{"formula": "NbB", "sg": "P2_1/m", "xc": "PBEsol+DMFT", "electronic specific-heat coefficient γ [mJ/(mol K²)]": 1.276, "measured": "NbB (Cmcm): Sommerfeld coefficient 1.55 mJ/(mol K²)"}
{"formula": "Ba2GaSbAs", "sg": "P2_1/m", "xc": "r2SCAN+rVV10", "E above hull [meV per atom]": 87, "cohesive energy of the solid [eV atom⁻¹]": 3.70, "N(EF) [per eV per atom]": 0.42, "unenhanced Sommerfeld coefficient γ [mJ/(mol K²)]": 4.90, "crystal density [g/cc]": 5.21, "formation enthalpy with spin-orbit coupling [eV atom⁻¹]": -1.030}
{"formula": "Pt3Al", "xc": "r2SCAN", "volume change relative to the constituent elements [%]": -4.54, "formation enthalpy [kJ/mol]": -284.4, "energy above competing phases [kJ/mol]": -22.0, "elastic modulus [GPa]": 226, "incompressibility [GPa]": 241, "shear modulus of elasticity [GPa]": 84}
{"formula": "MgWPd6", "sg": "P4/mmm", "xc": "r2SCAN", "E above hull [meV per atom]": 13, "cohesive energy of the solid [eV atom⁻¹]": 4.57, "N(EF) [per eV per atom]": 0.31, "unenhanced Sommerfeld coefficient γ [mJ/(mol K²)]": 5.84, "crystal density [g/cc]": 11.72, "formation enthalpy with spin-orbit coupling [eV atom⁻¹]": -0.285}
{"formula": "Ni2HfGeO6", "sg": "R3", "xc": "r2SCAN+U", "vibrational entropy at 50 K [J/(mol K)]": 7, "vibrational entropy at 100 K [J/(mol K)]": 35, "vibrational entropy at 200 K [J/(mol K)]": 107, "vibrational entropy at 298 K [J/(mol K)]": 174, "vibrational entropy at 600 K [J/(mol K)]": 323, "vibrational entropy at 1000 K [J/(mol K)]": 444}
{"formula": "Sr5Ta4O15", "sg": "P-3c1", "xc": "r2SCAN", "vibrational entropy at 50 K [J/(mol K)]": 43, "vibrational entropy at 100 K [J/(mol K)]": 156, "vibrational entropy at 200 K [J/(mol K)]": 374, "vibrational entropy at 298 K [J/(mol K)]": 550, "vibrational entropy at 600 K [J/(mol K)]": 914, "vibrational entropy at 1000 K [J/(mol K)]": 1207}
{"formula": "Ti5InSb2", "sg": "I4/mcm", "xc": "r2SCAN, quasi-harmonic to first order, at constant pressure, with the electrons' part, if any", "heat capacity at constant pressure at 300 K (r2SCAN) [J/(mol K)]": 194.4}
{"formula": "Nb3W6Ta2Mo", "sg": "Immm", "case": "at 4.5 GPa", "xc": "PBEsol+DMFT", "electronic specific-heat coefficient γ [mJ/(mol K²)]": 13.91}
{"formula": "YRhIn", "sg": "P-62m", "xc": "r2SCAN", "E above hull [meV per atom]": 6, "cohesive energy of the solid [eV atom⁻¹]": 4.82, "N(EF) [per eV per atom]": 0.59, "unenhanced Sommerfeld coefficient γ [mJ/(mol K²)]": 4.20, "crystal density [g/cc]": 8.03}
{"formula": "TaRh5", "sg": "Cmmm", "xc": "r2SCAN", "E above hull [meV per atom]": 12, "cohesive energy of the solid [eV atom⁻¹]": 6.28, "N(EF) [per eV per atom]": 0.73, "unenhanced Sommerfeld coefficient γ [mJ/(mol K²)]": 10.26, "crystal density [g/cc]": 13.51, "formation enthalpy with spin-orbit coupling [eV atom⁻¹]": -0.421}
{"formula": "CuAu-ordered CuInS2", "xc": "PBEsol", "wavenumber of the lowest-lying optical phonon at the Brillouin zone centre (negative if imaginary) [1/cm]": 65.20, "mean linear expansion coefficient α at 300 K [×10⁻⁶ K⁻¹]": 6.915, "macroscopic Grüneisen parameter at 300 K": 0.871, "molar heat capacity at constant pressure and 300 K [J/(mol K)]": 91.92, "entropy at 298.15 K [J/(mol K)]": 132.36}
{"formula": "Cs2AgNbTe4", "sg": "P-1", "xc": "r2SCAN+rVV10, quasi-harmonic to first order, at constant pressure, with the electrons' part, if any", "heat capacity at constant pressure at 300 K (r2SCAN) [J/(mol K)]": 200.0}